| Formula | Symmetry | Case | Functional | Remark | Energy of defect formation with the Fermi level at the gap centre [eV] |
|---|---|---|---|---|---|
| Ga2 Se2 Te1 | No. 109 | Se-on-Ga antisite (Se_Ga), in the growth environment that most promotes this defect | r2SCAN+rVV10 with HSE06 band edges | further charges may be stable | 1.97 |